According to r2SCAN with HSE06 band edges, a Cr-on-Al substitution in Al1 N1 [P42/mnm] has a transition level above valence band (+2/+1) of 0.54 eV, a transition level below conduction band (+2/+1) of 4.66 eV, a transition level above valence band (+1/0) of 2.88 eV, a transition level below conduction band (+1/0) of 2.32 eV, a transition level above valence band (0/-1) of 3.98 eV and a transition level below conduction band (0/-1) of 1.22 eV.
According to r2SCAN with HSE06 band edges, F on O's site in CaBi2O4 [C2/c] (site 8f at 0.1 0.06 0.28) has a transition level above valence band (+1/-1) of 3.34 eV and a transition level below conduction band (+1/-1) of 0.33 eV.
According to HSE06, C on P's site in skutterudite IrP3 [Im-3] has a transition level above valence band (0/-1) of 0.00 eV and a transition level below conduction band (0/-1) of 0.72 eV.
At the r²SCAN level, the vacancy-Sr pair (V_O–Sr_Hf) in monoclinic HfO2 [P21/c] shows a transition level above valence band (0/-1) of 3.55 eV and a transition level above valence band (-1/-2) of 4.19 eV.
At the r2SCAN with HSE06 band edges level, interstitial Li in C3 Sc4 [I-43d] shows a transition level above valence band (+1/0) of 1.01 eV and a transition level below conduction band (+1/0) of 0.00 eV.
According to r2SCAN with HSE06 band edges, an Al-on-Mg substitution in Mg1 N2 Zn2 [P-3m1] has a transition level above valence band (+1/0) of 1.45 eV and a transition level below conduction band (+1/0) of 0.00 eV.
At the HSE06 level, a Li-on-Ca substitution in Ca2 O8 Se3 [P-1] (site 2i at 0.21 0.34 0.04) shows a transition level above valence band (+1/-1) of 0.99 eV and a transition level below conduction band (+1/-1) of 3.94 eV.
According to r2SCAN with HSE06 band edges, a Tl vacancy in K1 O2 Tl1 [R-3m] has a transition level above valence band (+2/+1) of 0.88 eV and a transition level below conduction band (+2/+1) of 1.19 eV.
According to DD-RSH-CAM, a Li-on-Cd substitution in Cd1 Sc2 Se4 [Fd-3m] (remark: further charges may be stable) has a transition level above valence band (+1/-1) of 0.15 eV and a transition level below conduction band (+1/-1) of 1.55 eV.
At the r2SCAN with HSE06 band edges level, a Li-on-Ca substitution in Ca4 N4 Si1 [P21/c] (site 4e at 0.35 0.65 0.23) shows a transition level above valence band (0/-1) of 0.71 eV and a transition level below conduction band (0/-1) of 1.75 eV.
According to HSE06, a S-on-N substitution in C4 N5 Rb1 [P21/c] (site 4e at 0.12 0.63 0.91) has a transition level above valence band (+1/0) of 3.09 eV and a transition level below conduction band (+1/0) of 1.91 eV.
At the r2SCAN with HSE06 band edges level, interstitial F in Ge (remark: further charges may be stable) shows a transition level above valence band (+1/-1) of 0.08 eV and a transition level below conduction band (+1/-1) of 0.68 eV.
At the r2SCAN with HSE06 band edges level, an O-on-N substitution in C1 Mg1 N2 [R-3m] shows a transition level above valence band (+1/0) of 3.04 eV, a transition level below conduction band (+1/0) of 2.05 eV, a transition level above valence band (0/-1) of 3.18 eV, a transition level below conduction band (0/-1) of 1.90 eV, a transition level above valence band (-1/-2) of 4.51 eV and a transition level below conduction band (-1/-2) of 0.57 eV.
According to DD-RSH-CAM, interstitial O in BaSiO3 [P212121] has a transition level above valence band (+1/0) of 2.59 eV and a transition level below conduction band (+1/0) of 6.02 eV.
At the r2SCAN+rVV10 with HSE06 band edges level, N on S's site in 2H-MoS2 [P63/mmc] (remark: The perfect crystal gains by a distortion that a defect or a carrier set off in another calculation, so it is probably unstable at 0 K, and these numbers are for the undistorted form) shows a transition level above valence band (0/-1) of 0.15 eV and a transition level below conduction band (0/-1) of 1.29 eV.
At the HSE06 level, O on F's site next to Y on Ca's site in CaF2 [Fm-3m] (remark: the host may rearrange around O_F–Y_Ca(+2)) shows a transition level above valence band (+2/+1) of 1.65 eV and a transition level below conduction band (+2/+1) of 7.80 eV.
At the HSE06 level, interstitial H in As2 Mg2 Sr1 [P-3m1] shows a transition level above valence band (+1/-1) of 0.90 eV and a transition level below conduction band (+1/-1) of 1.05 eV.
At the DD-RSH-CAM level, a Si-on-B substitution in dolomite-type MgSn(BO3)2 shows a transition level above valence band (+1/0) of 6.03 eV, a transition level below conduction band (+1/0) of 1.82 eV, a transition level above valence band (0/-1) of 6.76 eV and a transition level below conduction band (0/-1) of 1.10 eV.
According to r2SCAN with HSE06 band edges, an As vacancy in orthorhombic antiperovskite Ca3AsN (remark: further charges may be stable) has a transition level above valence band (+2/+1) of 0.49 eV, a transition level below conduction band (+2/+1) of 1.21 eV, a transition level above valence band (+1/0) of 1.69 eV and a transition level below conduction band (+1/0) of 0.01 eV.
According to HSE06, a Ti-on-Al substitution in α-AlF3 has a transition level above valence band (+1/0) of 4.80 eV, a transition level below conduction band (+1/0) of 5.72 eV, a transition level above valence band (0/-1) of 8.52 eV and a transition level below conduction band (0/-1) of 2.00 eV.
According to HSE06, a native F interstitial in F1 Se1 Y1 [P21/m] has a transition level above valence band (+1/-1) of 0.85 eV and a transition level below conduction band (+1/-1) of 2.20 eV.
According to HSE06, a Sb-on-Sn substitution in CdI2-type SnSe2 has a transition level above valence band (+1/0) of 0.82 eV, a transition level below conduction band (+1/0) of 0.48 eV, a transition level above valence band (0/-1) of 1.09 eV and a transition level below conduction band (0/-1) of 0.21 eV.
At the r²SCAN level, the O-O pair (O_i–O_i) in beta-Si3N4 [P63/m] (remark: O_i–O_i can rearrange into a lower defect) shows a transition level above valence band (0/-1) of 1.34 eV and a transition level above valence band (-1/-2) of 1.98 eV.
According to r2SCAN with HSE06 band edges, a F-on-O substitution in Ag2 La2 O2 Se1 Te1 [P4mm] has a transition level above valence band (+1/0) of 2.04 eV and a transition level below conduction band (+1/0) of 0.01 eV.
At the r²SCAN level, the C-Te pair (C_i–Te_Si) in Si (remark: the host may rearrange around Te_Si–C_i(+1); the host may rearrange around Te_Si–C_i(0)) shows a transition level above valence band (+1/0) of 0.36 eV.
At the DD-RSH-CAM level, a Nb-on-Hf substitution in Ca6 Hf1 O8 [Fm-3m] shows a transition level above valence band (+1/0) of 5.36 eV, a transition level below conduction band (+1/0) of 2.41 eV, a transition level above valence band (0/-1) of 6.23 eV, a transition level below conduction band (0/-1) of 1.54 eV, a transition level above valence band (-1/-2) of 6.92 eV and a transition level below conduction band (-1/-2) of 0.86 eV.
According to HSE06, Si on Al's site in CuHg2AlS4 [I-4] has a transition level above valence band (+1/0) of 1.33 eV and a transition level below conduction band (+1/0) of 0.00 eV.
At the DD-RSH-CAM level, a Li-on-Zn substitution in ordered Cd0.75Zn0.25Se [P-43m] shows a transition level above valence band (+1/-1) of 0.31 eV and a transition level below conduction band (+1/-1) of 1.90 eV.
At the r2SCAN with HSE06 band edges level, a Te antisite on the Zn site in zincospiroffite (Zn2Te3O8) (remark: further charges may be stable) shows a transition level above valence band (+2/0) of 2.55 eV, a transition level below conduction band (+2/0) of 2.21 eV, a transition level above valence band (0/-2) of 2.85 eV and a transition level below conduction band (0/-2) of 1.90 eV.
At the DD-RSH-CAM level, In on Zn's site in 15R-ZnS [R3m] (site 3a at 0 0 0.4) (remark: further charges may be stable) shows a transition level above valence band (+1/-1) of 3.68 eV and a transition level below conduction band (+1/-1) of 0.46 eV.
At the r2SCAN+rVV10 with HSE06 band edges level, a Te antisite on the Cd site in ordered Cd0.75Zn0.25Te [I-42m] (site 4d at 0 0.5 0.25) shows a transition level above valence band (+2/+1) of 0.13 eV, a transition level below conduction band (+2/+1) of 1.58 eV, a transition level above valence band (+1/0) of 0.48 eV, a transition level below conduction band (+1/0) of 1.23 eV, a transition level above valence band (0/-1) of 1.37 eV and a transition level below conduction band (0/-1) of 0.34 eV.
At the r2SCAN with HSE06 band edges level, Mg vacancy in MgSn2O3 [Pnma] shows a transition level above valence band (0/-1) of 0.04 eV, a transition level below conduction band (0/-1) of 1.59 eV, a transition level above valence band (-1/-2) of 0.15 eV and a transition level below conduction band (-1/-2) of 1.47 eV.